Calculated properties

We ran SevenNet-l3i5 (machine-learned potential) on Nb2Al (space group P63/mmc) and found that its volume of the conventional unit cell (6 atoms) is 104.5 Å³. When Ba2RuGe3 (space group P-62m) is calculated with r2SCAN, the volume of the unit cell (18 atoms) is 466.4 Å³ and the volume per atom is 25.91 Å³.